Simulation summary

At the r2SCAN level, Ca2 Ga1 Zn7 (space group Amm2, no. 38) shows a cell volume (Z = 2) of 371.4 Å³ and a volume per atom of 18.57 Å³.

At the HSE06 level, In20 La11 O48 Y1 (space group F222, no. 22) shows a cell volume V (Z = 4) of 4723 Å³.

At the r2SCAN level, KAu3Pb6 (space group P21/m) shows a unit cell volume of 562.4 Å³ and a number of atoms in the cell of 20.

At the PBEsol level, Y2CoAl8 (space group P4/mmm) shows a conventional cell volume of 195.7 Å³ and a number of formula units Z of 1.